Calculated properties

MACE-MPA-0+D3(BJ) (machine-learned potential) run on trigonal AsSbCl3I3 in P3, 2D form, 1L finished: cleaving energy = 0.2 J m⁻²
DFT (LDA) run on BiSbSTe2 in R3m, sheet, 2 layers finished: cleaving energy = 0.4 J m⁻²
DFT (LDA) run on tetragonal Fe2PCl in P4mm, 2D form, 4 layers thick (remark: doubtful) finished: cleaving energy = 0.4 J m⁻²
PBE+D3(BJ) run on rhombohedral Bi2Te2Se in R-3m, 2D form, 2 layers thick finished: cleaving energy = 0.4 J m⁻²